DFT results

Within constrained RPA (on r²SCAN's bands without spin), AgAs2O6 (C2/m) (bands: r2scan) is found to have a cRPA Hubbard U for the frontier d bands of 1.7 eV, a cRPA U/W ratio of the frontier d bands of 1.37 and a ratio (cost of electron transfer between two ions)/(orbital broadening by hopping) of 1.49.

K2LiCrF6 (P4/mmm, #123) (bands: r2scan) was studied in constrained RPA (on r²SCAN's bands without spin), where its cRPA Hubbard U for the frontier d bands equals 7.1 eV, its on-site exchange interaction J of the frontier d bands in the constrained random-phase approximation equals 0.55 eV, its cRPA U/W ratio of the frontier d bands equals 13.31 and its ratio (cost of electron transfer between two ions)/(orbital broadening by hopping) equals 17.59.

Within constrained RPA (on r²SCAN's bands without spin), Li3FeF6 (P-31c, #163) (bands: r2scan) is found to have a cRPA Hubbard U for the frontier d bands of 6.8 eV, an on-site exchange interaction J of the frontier d bands in the constrained random-phase approximation of 0.55 eV, a cRPA U/W ratio of the frontier d bands of 2.60 and a ratio (cost of electron transfer between two ions)/(orbital broadening by hopping) of 38.43.

AlCrO3 (R-3) was studied in constrained RPA (on PBEsol's bands without spin), where its cRPA Hubbard U for the frontier d bands equals 4.0 eV, its on-site exchange interaction J of the frontier d bands in the constrained random-phase approximation equals 0.48 eV and its cRPA U/W ratio of the frontier d bands equals 2.82.